{"compound": "ZnMg2As2", "space_group": "P3m1, No. 156", "method": "DFT (r2SCAN)", "phonon thermal conductivity κph in the direction where it is highest, from the Boltzmann equation with r2SCAN at 300 K [W m⁻¹ K⁻¹]": 2.07}